Formula; Space group; Theory; Remark; Result
La3RhAg2In3; P-62m; PBEsol; -; unit cell volume (9 atoms) 216.9 Å³
NaAs3O4Cl2; #1; r²SCAN+rVV10; -; unit cell volume (Z = 2) 330.6 Å³
TiNbSrBaO6; #129; MACE-MPA-0 (machine-learned potential); -; "conventional cell volume 267.8 Å³; number of formula units Z 2"
Pt2TiS2Se4; #8; r²SCAN+D3(BJ); -; "conventional cell volume (Z = 2) 374.9 Å³; volume per atom 20.83 Å³"
Pb5SnS6; C2/m; r²SCAN; -; cell volume V (Z = 2) 632.0 Å³
TiC; #156; GFN1-xTB (tight binding); doubtful: it relaxed to a cell whose proportions differ from the given one's by over 8%; "cell volume 76.93 Å³; number of formula units Z 3"
LiBS2; #122; PET-OMat-S+D3(BJ) (machine-learned potential); -; "cell volume 227.9 Å³; number of formula units Z 4"
Mg3Hg4Se2Te5; #160; PBEsol; -; "unit cell volume (hexagonal axes) 1349 Å³; number of formula units Z 3"
Ba4Au3; C2/m; r²SCAN; -; "unit cell volume 593.1 Å³; number of formula units Z 2"
Al2Ir4MoNb; #123; PET-MAD-S 1.6 (machine-learned potential); -; "cell volume (8 atoms) 115.6 Å³; volume per atom 14.45 Å³"
NbRu2Cu; P4/mmm; SCAN+rVV10; -; "unit cell volume 55.19 Å³; number of formula units Z 1"
NiTiSi2; #31; PBE; -; "cell volume V 104.9 Å³; number of atoms in the cell 8"